First-principles data

MgTaF6 (Fm-3m) by PBEsol => polycrystalline Poisson's ratio ν (Hill average) 0.323, polycrystalline longitudinal elastic wave velocity v_l 5.362 km s⁻¹, v_t (polycrystal) 2.739 km s⁻¹, Debye temperature Θ_D from the average sound velocity 366.3 K